Computed values

## gamma-TeO₂ (P2₁2₁2₁), [010]–[001] shear strain: +4.5%
PET-OMat-S (machine-learned potential) results
strain energy: 3.963 meV/atom
σ_shear: 1.637 GPa

## NaBiS2 (I41/amd), +1% uniaxial strain along [110], other dimensions held
DFT (PBEsol) results
strain energy: 0.708 meV/atom
σ (uniaxial, tension positive): 1.051 GPa

## Cs₂RbMg₃H₉ (R3̄m), -1% [112̄0] uniaxial strain
SevenNet-0 (machine-learned potential) results
strain energy: 0.151 meV/atom
σ (uniaxial, tension positive): -0.296 GPa

## In₂Ga₃N₅ (R3m), +0.5% [112̄0] uniaxial strain
r2SCAN meta-GGA results
strain energy: 0.191 meV/atom
σ (uniaxial, tension positive): 1.041 GPa

## CdS (R3m), (0001) biaxial strain, ε = +1.5%
r2SCAN meta-GGA results
strain energy: 3.337 meV/atom
mean biaxial stress (tension positive): 1.391 GPa

## Ta₂Ir₅RuGe₄ (I4/mmm), (001) biaxial strain, ε = +1.6%
PET-MAD-S 1.6 (machine-learned potential) results
strain energy: 7.535 meV/atom
mean biaxial stress (tension positive): 5.021 GPa

## In₁₂C₂P₃N (P1), (001) biaxial strain, ε = -1.2%
MACE-MPA-0 (machine-learned potential) results
strain energy: 1.039 meV/atom
mean biaxial stress (tension positive): -0.652 GPa

## WO₃ (P4̄2₁m), -0.8% [001] uniaxial strain
r2SCAN meta-GGA results
strain energy: 0.395 meV/atom
σ (uniaxial, tension positive): -0.928 GPa

## Cu₂HfTe₃ (C2/m), -3.6% [100] uniaxial strain
DFT (PBEsol) results
strain energy: 8.522 meV/atom
σ (uniaxial, tension positive): -3.209 GPa

## BeCdGe2As4 (I-4), -1% uniaxial strain along [001]
DFT (PBEsol) results
strain energy: 0.490 meV/atom
σ (uniaxial, tension positive): -0.701 GPa

## CsK2InCl6 (R3), +2% biaxial strain in the (0001) plane, other dimensions held
DFT (PBEsol) results
strain energy: 3.159 meV/atom
mean biaxial stress (tension positive): 0.711 GPa

## CuNb₁₃O₃₃ (C2/m), under biaxial strain of +4.5% in the (100) plane, other dimensions fixed
PET-MAD-S 1.6 (machine-learned potential) results
strain energy: 54.68 meV/atom
mean biaxial stress (tension positive): 11.86 GPa

## InGaPSb (Pmm2), under biaxial strain of +3% in the (100) plane, other dimensions fixed
PET-OMat-S (machine-learned potential) results
strain energy: 17.45 meV/atom
mean biaxial stress (tension positive): 3.089 GPa

## Zn₂Cd₄SeTe₅ (P3m1), (0001) biaxial strain, ε = +1.5%
BEEF-vdW results
strain energy: 2.665 meV/atom
mean biaxial stress (tension positive): 0.950 GPa

## Cd₂Hg₂STe₃ (P3m1), (0001) biaxial strain, ε = +0.5%
rev-vdW-DF2 results
strain energy: 0.330 meV/atom
mean biaxial stress (tension positive): 0.328 GPa

## B3 BeTe, [110]–[001] shear strain: +0.75%
DFT (PBEsol) results
strain energy: 0.197 meV/atom
σ_shear: 0.385 GPa